Computed values

Compound & Symmetry & Functional & Result \\
\hline
TiNiP2 & No. 62 & r2SCAN & convex hull distance ΔE_hull 60 meV/atom; cohesive energy (E_coh) 4.89 eV atom⁻¹; total DOS at the Fermi energy 0.42 per eV per atom; γ_bare 3.96 mJ/(mol K²); mass per unit volume 5.29 g cm⁻³ \\
HfPS & No. 71 & r2SCAN & convex hull distance ΔE_hull 0.0 meV/atom; cohesive energy (E_coh) 5.66 eV atom⁻¹; total DOS at the Fermi energy 0.15 per eV per atom; γ_bare 1.02 mJ/(mol K²); mass per unit volume 7.57 g cm⁻³; E_form (SOC) -1.423 eV atom⁻¹ \\
Fe2PtAl & No. 123 & r2SCAN & convex hull distance ΔE_hull 85 meV/atom; cohesive energy (E_coh) 5.12 eV atom⁻¹; total DOS at the Fermi energy 0.55 per eV per atom; γ_bare 5.16 mJ/(mol K²); mass per unit volume 10.45 g cm⁻³; E_form (SOC) -0.464 eV atom⁻¹ \\
Sc4RuZnGa2 & No. 166 & r2SCAN & convex hull distance ΔE_hull 7 meV/atom; cohesive energy (E_coh) 4.32 eV atom⁻¹; total DOS at the Fermi energy 0.44 per eV per atom; γ_bare 8.24 mJ/(mol K²); mass per unit volume 5.64 g cm⁻³ \\
LiSc3Cl8 & R-3m & r2SCAN+rVV10 & convex hull distance ΔE_hull 0.0 meV/atom; cohesive energy (E_coh) 4.40 eV atom⁻¹; total DOS at the Fermi energy 0.23 per eV per atom; γ_bare 6.4 mJ/(mol K²); mass per unit volume 2.61 g cm⁻³ \\
ZrRh4Zn2Si & No. 123 & r2SCAN & convex hull distance ΔE_hull 0.0 meV/atom; cohesive energy (E_coh) 5.19 eV atom⁻¹; total DOS at the Fermi energy 0.19 per eV per atom; γ_bare 3.68 mJ/(mol K²); mass per unit volume 9.79 g cm⁻³ \\
CaYPd4Al2 & No. 187 & r2SCAN & convex hull distance ΔE_hull 31 meV/atom; cohesive energy (E_coh) 4.60 eV atom⁻¹; total DOS at the Fermi energy 0.49 per eV per atom; γ_bare 9.28 mJ/(mol K²); mass per unit volume 6.62 g cm⁻³ \\
La4PTe3 & No. 166 & r2SCAN+rVV10 & convex hull distance ΔE_hull 11 meV/atom; cohesive energy (E_coh) 5.37 eV atom⁻¹; total DOS at the Fermi energy 0.50 per eV per atom; γ_bare 9.36 mJ/(mol K²); mass per unit volume 6.27 g cm⁻³; E_form (SOC) -1.866 eV atom⁻¹ \\
CaPd3Au & Imma & r2SCAN & convex hull distance ΔE_hull 52 meV/atom; cohesive energy (E_coh) 4.03 eV atom⁻¹; total DOS at the Fermi energy 0.44 per eV per atom; γ_bare 5.15 mJ/(mol K²); mass per unit volume 9.89 g cm⁻³; E_form (SOC) -0.463 eV atom⁻¹ \\
Ce2Mn3Cu9As7 & P-6 & r2SCAN & convex hull distance ΔE_hull 26 meV/atom; cohesive energy (E_coh) 3.93 eV atom⁻¹; total DOS at the Fermi energy 0.06 per eV per atom; γ_bare 2.9 mJ/(mol K²); mass per unit volume 7.55 g cm⁻³ \\
Mn5Ru3 & Cmmm & r2SCAN & convex hull distance ΔE_hull 2 meV/atom; cohesive energy (E_coh) 4.51 eV atom⁻¹; total DOS at the Fermi energy 0.61 per eV per atom; γ_bare 11.52 mJ/(mol K²); mass per unit volume 8.87 g cm⁻³ \\
Y3RuB7 & No. 63 & r2SCAN & convex hull distance ΔE_hull 0.0 meV/atom; cohesive energy (E_coh) 6.33 eV atom⁻¹; total DOS at the Fermi energy 0.22 per eV per atom; γ_bare 5.7 mJ/(mol K²); mass per unit volume 5.70 g cm⁻³ \\